First-principles data

1T-Li2MnO2 / r2SCAN+U / isochoric molar heat capacity at 50 K: 8.0 J/(mol K) / isochoric molar heat capacity at 100 K: 29.5 J/(mol K) / isochoric molar heat capacity at 200 K: 71.0 J/(mol K) / isochoric molar heat capacity at 298 K: 94.0 J/(mol K) / isochoric molar heat capacity at 600 K: 115.5 J/(mol K) / isochoric molar heat capacity at 1000 K: 121.0 J/(mol K)
Ag3RuCl8 [C222] / r2SCAN+rVV10 / E above hull: 18 meV atom⁻¹ / E_coh per atom: 2.92 eV atom⁻¹ / DOS at E_F: 0.40 per eV per atom / band-structure Sommerfeld coefficient γ_band: 11.4 mJ/(mol K²) / ρ: 4.09 g/cm^3
Zr3Ir2PtZn3 [P-62m] / r2SCAN / E above hull: 48 meV atom⁻¹ / E_coh per atom: 5.40 eV atom⁻¹ / DOS at E_F: 0.68 per eV per atom / band-structure Sommerfeld coefficient γ_band: 14.49 mJ/(mol K²) / ρ: 11.32 g/cm^3 / formation energy per atom including spin-orbit coupling: -0.792 eV atom⁻¹
orthorhombic LaMg2Ru [Pnma] / r2SCAN / E above hull: 0.0 meV atom⁻¹ / E_coh per atom: 3.63 eV atom⁻¹ / DOS at E_F: 0.43 per eV per atom / band-structure Sommerfeld coefficient γ_band: 4.08 mJ/(mol K²) / ρ: 5.10 g/cm^3